First-principles data

Compound; Symmetry; Theory; Result
GaAs; -; MACE-MPA-0 (machine-learned potential); "conventional cell volume 189.0 Å³; number of atoms in the cell 8"
Rb₂CN₂; C2/m, no. 12; r2SCAN meta-GGA; conventional cell volume (10 atoms) 206.5 Å³
Lu₈O₈H₇F; R3m, no. 160; r2SCAN meta-GGA; "conventional cell volume (hexagonal axes, 72 atoms) 848.5 Å³; volume per atom 11.78 Å³"
SbBO3; Cc; r2SCAN meta-GGA; "conventional cell volume 304.4 Å³; number of atoms in the cell 20; volume per atom 15.22 Å³"